First-principles data

TiNiAl6 (C2/m), C2/m order with 50% unlike pairs / PBEsol+DMFT / Sommerfeld coefficient γ 8.176 mJ/(mol K²)
La2Cu2S5 (P42/m) / PBEsol+DMFT / Sommerfeld coefficient γ 9.441 mJ/(mol K²)
TiCuGa2 (P4/mmm) / r2SCAN / distance to the convex hull 0.0 meV per atom / atomisation energy per atom 3.96 eV per atom / Fermi-level density of states 0.38 per eV per atom / bare Sommerfeld coefficient 3.60 mJ/(mol K²) / volumetric mass density 7.31 g/cc
Sc₆Ir₅In (Immm) / r2SCAN / distance to the convex hull 49 meV per atom / atomisation energy per atom 6.17 eV per atom / Fermi-level density of states 0.20 per eV per atom / bare Sommerfeld coefficient 5.8 mJ/(mol K²) / volumetric mass density 10.73 g/cc / formation energy with SOC -0.970 eV per atom
BaSiTeO₆ (P312) / r2SCAN / entropy of lattice vibrations at 50 K 13.5 J/(mol K) / entropy of lattice vibrations at 100 K 41.4 J/(mol K) / entropy of lattice vibrations at 200 K 100.8 J/(mol K) / entropy of lattice vibrations at 298 K 154.8 J/(mol K) / entropy of lattice vibrations at 600 K 282.6 J/(mol K) / entropy of lattice vibrations at 1000 K 389.7 J/(mol K)
Cu5Au2Zn4 (C2/m) / r2SCAN / distance to the convex hull 27 meV per atom / atomisation energy per atom 3.04 eV per atom / Fermi-level density of states 0.27 per eV per atom / bare Sommerfeld coefficient 7.0 mJ/(mol K²) / volumetric mass density 10.98 g/cc / formation energy with SOC -0.116 eV per atom
Y₆Rh₂Ga (Immm) / r2SCAN / distance to the convex hull 21 meV per atom / atomisation energy per atom 4.88 eV per atom / Fermi-level density of states 0.69 per eV per atom / bare Sommerfeld coefficient 14.67 mJ/(mol K²) / volumetric mass density 5.86 g/cc
Sc₃HfIr₄ (P4/mmm) / r²SCAN, harmonic / band-edge frequency ratio f_upper/f_lower of the first phononic bandgap calculated with r2SCAN (1 if no gap exists) 1 / zero-point vibrational energy (ZPVE) from the r2SCAN meta-GGA 29.6 meV per atom / vib. entropy (298 K, r2SCAN) 279.2 J/(mol K)
Cu₂ZnVS₄ (I4̄) / PBEsol+DMFT / Sommerfeld coefficient γ 34.216 mJ/(mol K²)
Sr₂GaTaO₆ (I4/m) / harmonic phonons in HSE06 (as a correction to r²SCAN's) / HSE06 vibrational entropy S_vib at 298 K 226 J/(mol K) / isochoric phonon heat capacity at 298 K (harmonic, HSE06 hybrid functional) 200 J/(mol K) / upper-to-lower edge frequency ratio of the lowest phonon band gap (HSE06, 1 if no gap) 1.07 / highest Γ-point phonon frequency without LO-TO splitting (HSE06) 864 cm^-1 / wavenumber of the largest imaginary mode at the HSE06 level (written as negative, 0 if absent) 0 cm^-1 / lowest HSE06 optical phonon frequency at Γ (negative if imaginary) 2 cm^-1
Ni₃CuAl₂ (Cmmm) / r2SCAN / distance to the convex hull 62 meV per atom / atomisation energy per atom 4.60 eV per atom / Fermi-level density of states 0.41 per eV per atom / bare Sommerfeld coefficient 5.76 mJ/(mol K²) / volumetric mass density 7.09 g/cc
VSi₂ (Cmcm) / PBEsol+DMFT / Sommerfeld coefficient γ 4.953 mJ/(mol K²) [lab value: VSi2 (P6222): Sommerfeld coefficient 6.06 mJ/(mol K²) (low-temperature specific heat)]
Li₂Ca₃N₆ (Pmma) / r2SCAN / distance to the convex hull 74 meV per atom / atomisation energy per atom 4.03 eV per atom / Fermi-level density of states 0.26 per eV per atom / bare Sommerfeld coefficient 6.7 mJ/(mol K²) / volumetric mass density 2.67 g/cc
Bi₃GaSe₆ (P2₁/m) / PET-MAD, harmonic, at constant volume, on a structure that the potential relaxed and DFT didn't / harmonic heat capacity at 298 K by a learned potential 242 J/(mol K)
DyAl (Pm3̄m) / r2SCAN / distance to the convex hull 37 meV per atom / Fermi-level density of states 0.31 per eV per atom / bare Sommerfeld coefficient 1.46 mJ/(mol K²) / volumetric mass density 6.84 g/cc [lab value: DyAl (cubic): density 6.298 g/cm³ (X-ray density)]
Ti₂CSb (P6₃/mmc) / r²SCAN, harmonic / band-edge frequency ratio f_upper/f_lower of the first phononic bandgap calculated with r2SCAN (1 if no gap exists) 1.59 / zero-point vibrational energy (ZPVE) from the r2SCAN meta-GGA 53.5 meV per atom / vib. entropy (298 K, r2SCAN) 94.0 J/(mol K)
ScGaTe₂ (R3̄m) / r²SCAN+rVV10 / distance to the convex hull 87 meV per atom / atomisation energy per atom 3.98 eV per atom / Fermi-level density of states 0.12 per eV per atom / bare Sommerfeld coefficient 1.12 mJ/(mol K²) / volumetric mass density 5.56 g/cc / formation energy with SOC -0.910 eV per atom
PbPt₄Rh₃O₈ (R3̄m) / r²SCAN, harmonic, at constant volume / harmonic heat capacity CV at 298 K (r2SCAN) 306 J/(mol K)
BN (F4̄3m) / r²SCAN, harmonic, at constant volume / harmonic heat capacity CV at 298 K (r2SCAN) 15.8 J/(mol K) [lab value: heat capacity 15.6 J/(mol K) (cubic)]
YWC2 (Pnma) / r2SCAN / distance to the convex hull 6 meV per atom / atomisation energy per atom 7.21 eV per atom / Fermi-level density of states 0.28 per eV per atom / bare Sommerfeld coefficient 2.64 mJ/(mol K²) / volumetric mass density 9.46 g/cc / formation energy with SOC -0.370 eV per atom
WFeMo glass (atomic ratio W:Fe:Mo = 68:16:16) / r2SCAN (remark: a learned potential made the glass; some cells are partly ordered) / vibrational entropy at 300 K 4.34 k_B per atom / zero point energy EZP 28.1 meV per atom
ScCu₄Ga (F4̄3m) / r2SCAN / distance to the convex hull 0.0 meV per atom / atomisation energy per atom 4.02 eV per atom / Fermi-level density of states 0.05 per eV per atom / bare Sommerfeld coefficient 0.78 mJ/(mol K²) / volumetric mass density 7.52 g/cc
γ-Na₂BeF₄ / r2SCAN / entropy of lattice vibrations at 50 K 9.8 J/(mol K) / entropy of lattice vibrations at 100 K 39.9 J/(mol K) / entropy of lattice vibrations at 200 K 103.6 J/(mol K) / entropy of lattice vibrations at 298 K 154.7 J/(mol K) / entropy of lattice vibrations at 600 K 261.1 J/(mol K) / entropy of lattice vibrations at 1000 K 346.5 J/(mol K)
CrW₂Se₂S₄ (R3m) / r²SCAN+rVV10 / CV,m at 50 K 36.0 J/(mol K) / CV,m at 100 K 94.5 J/(mol K) / CV,m at 200 K 167.4 J/(mol K) / CV,m at 298 K 195.3 J/(mol K) / CV,m at 600 K 216.9 J/(mol K) / CV,m at 1000 K 221.4 J/(mol K)